Simulation summary

WOF4 (No. 79)
functional: r2SCAN+rVV10
unit cell volume: 157.8 Å³
number of atoms in the cell: 12

A15 Nb3Si (No. 223)
functional: optB86b-vdW
unit cell volume: 131.6 Å³
number of atoms in the cell: 8

Mn2NbZr (No. 123)
functional: PBEsol
unit cell volume: 58.63 Å³
number of formula units Z: 1

VBiI5Br (No. 1)
functional: r2SCAN+rVV10
unit-cell volume: 303.8 Å³
number of atoms in the cell: 8
volume per atom: 37.97 Å³

GaIn3Se4 (No. 63)
functional: PBEsol
volume of the conventional unit cell: 826.4 Å³
number of formula units Z: 4

orthorhombic PbCsBr3
functional: PET-MAD-S 1.6 (machine-learned potential)
conventional cell volume (Z = 4): 769.3 Å³

TaLi5Si2O9 (No. 99)
functional: r2SCAN
volume of the conventional unit cell: 181.4 Å³
number of formula units Z: 1

ferroelectric TaLiO3
functional: LDA
volume of the conventional unit cell (hexagonal axes, 30 atoms): 304.8 Å³

GaZnLa (No. 44)
functional: PBEsol
conventional cell volume: 259.2 Å³
number of atoms in the cell: 12
volume per atom: 21.60 Å³

AlGa3TlAs5 (No. 160)
functional: PET-MAD-S 1.6+D3(BJ) (machine-learned potential)
volume of the conventional unit cell (hexagonal axes): 718.0 Å³
number of atoms in the cell: 30

fcc Pd
functional: PBE
unit cell volume (4 atoms): 61.47 Å³

MnRhCoAl (F-43m)
functional: MACE-MPA-0 (machine-learned potential)
volume of the unit cell (16 atoms): 206.7 Å³
volume per atom: 12.92 Å³

ordered AlAs0.75Sb0.25 (No. 156)
functional: r2SCAN
unit-cell volume (8 atoms): 195.6 Å³

SnFeOs2 (No. 225)
functional: r2SCAN
unit cell volume (16 atoms): 240.6 Å³

Ta2ZnO6 (No. 136)
functional: SevenNet-l3i5 (machine-learned potential)
unit cell volume (18 atoms): 213.8 Å³

Hf2S3Te (No. 6)
functional: rVV10
cell volume V: 152.4 Å³
number of formula units Z: 1
volume per atom: 25.40 Å³

Cd3SbI2Cl (Pm)
functional: r2SCAN+rVV10
cell volume: 249.8 Å³
number of formula units Z: 1

ordered CoSe1.75S0.25 (No. 146)
functional: SevenNet-0 (machine-learned potential)
unit cell volume (hexagonal axes): 588.8 Å³
number of atoms in the cell: 36

C4H6O2S2 (P-1)
functional: rVV10
volume of the unit cell: 293.9 Å³
number of formula units Z: 2

ordered ZnS0.25Se0.75 (No. 8)
functional: HSE06
volume of the unit cell (16 atoms): 357.6 Å³
volume per atom: 22.35 Å³

MoBi22YAs8Te24 (No. 8)
functional: r2SCAN+rVV10
unit cell volume (112 atoms): 3714 Å³

NpCl4 (I41/amd)
functional: SevenNet-0 (machine-learned potential)
conventional cell volume (Z = 4): 534.2 Å³

TaTl3S4 (No. 217)
functional: MS2
unit-cell volume (Z = 2): 454.4 Å³

Sc2GaN3 (No. 156)
functional: PBE
cell volume: 163.4 Å³
number of atoms in the cell: 12